First-principles data

Formula & Space group & Theory & Cell volume [Å³] & Number of formula units Z \\
\hline
Ti2SiGe3 & P2/c & DFT (PBEsol) & 181.0 & 2 \\